We ran r2SCAN+rVV10 on FrKAt2 [R-3m, #166] and found that its distance to the next valence band is 0.00 eV.
When Tl3Al13S21 [Cm, #8] is calculated with r2SCAN, the distance to the next valence band is 0.00 eV.
When CsPbBiI6 [P312] is calculated with r2SCAN+rVV10, the distance to the next valence band is 0.23 eV.
When Cs3Sb2(NO3)3F6 [C2/c, #15] is calculated with r2SCAN, the distance to the next valence band is 0.03 eV.
When LaErS3 [Pnma, #62] is calculated with r2SCAN, the distance to the next valence band is 0.00 eV.
When CsRbBeF4 [P21/m, #11] is calculated with r2SCAN, the distance to the next valence band is 0.00 eV.
We ran r2SCAN on Tl3AcAs2O6 [P-3m1, #164] and found that its distance to the next valence band is 0.08 eV.
We ran r2SCAN on K2Hg(BrO3)2(NO3)2 [Pnnm, #58] and found that its distance to the next valence band is 0.00 eV.
When Sr2SnSe4 [Ama2, #40] is calculated with r2SCAN+rVV10, the distance to the next valence band is 0.00 eV.
We ran r2SCAN on strontium lutetium oxide [Pnma, #62] and found that its distance to the next valence band is 0.00 eV.
When RbDy2CuSe4 [Cmcm, #63] is calculated with r2SCAN+rVV10, the distance to the next valence band is 0.07 eV.
We ran r2SCAN on Ba2La4Ti5O18 [R3m] and found that its distance to the next valence band is 0.00 eV.
We ran r2SCAN+rVV10 on CsIn4Br5 [I4/mmm] and found that its distance to the next valence band is 0.29 eV.
We ran r2SCAN+rVV10 on Rb3Ho2SbTe6 [C2/m, #12] and found that its distance to the next valence band is 0.14 eV.
We ran r2SCAN+rVV10 on KNa2SbBr6 [R3, #146] and found that its distance to the next valence band is 0.71 eV.
We ran r2SCAN+rVV10 on C14H13IN2O3 [P-1] and found that its distance to the next valence band is 0.04 eV.
When Li4BeBr6 [Cc, #9] is calculated with r2SCAN+rVV10, the distance to the next valence band is 0.00 eV.
We ran r2SCAN on α-lithium boronitride and found that its distance to the next valence band is 0.00 eV.
When C19H15N3 [P-1] is calculated with r2SCAN+rVV10, the distance to the next valence band is 0.09 eV.
We ran r2SCAN+rVV10 on RbAgSrCl4 [P21/m, #11] and found that its distance to the next valence band is 0.02 eV.
When SrCaMgSi2O7 [P21] is calculated with r2SCAN, the distance to the next valence band is 0.00 eV.
When Cs3Tb2TmS6 [C2/m, #12] is calculated with r2SCAN+rVV10, the distance to the next valence band is 0.00 eV.
We ran r2SCAN on Cs2TlBiO4 [I-4, #82] and found that its distance to the next valence band is 1.88 eV.
We ran r2SCAN on KPr(CO3)2 [C2/c, #15] and found that its distance to the next valence band is 0.20 eV.
When LaBiSnO6 [P-31c, #163] is calculated with r2SCAN, the distance to the next valence band is 0.00 eV.
We ran r2SCAN on ErPdSb [F-43m, #216] and found that its distance to the next valence band is 0.00 eV.
When strontium zinc oxysulfide [P212121, #19] is calculated with r2SCAN, the distance to the next valence band is 0.00 eV.
When Na4BaCl6 [Cmcm, #63] is calculated with r2SCAN+rVV10, the distance to the next valence band is 0.00 eV.
When SrY2S4 [Fd-3m] is calculated with r2SCAN+rVV10, the distance to the next valence band is 0.00 eV.
We ran r2SCAN on SrGeN2 [C2/c, #15] and found that its distance to the next valence band is 0.00 eV.
When CsAgHfCl6 [P-31c, #163] is calculated with r2SCAN+rVV10, the distance to the next valence band is 0.00 eV.
We ran r2SCAN on SrBi2TiO6 [R3, #146] and found that its distance to the next valence band is 0.38 eV.